At the r²SCAN+U level, tetragonal Li2FeInO4 (I-4m2, tetragonal) shows a cell volume of 159.8 Å³, a number of atoms in the cell of 16 and a volume per atom of 9.990 Å³.

According to r2SCAN meta-GGA, triclinic K15CuSi16O16N16 (P1, triclinic) has a unit cell volume (64 atoms) of 853.8 Å³.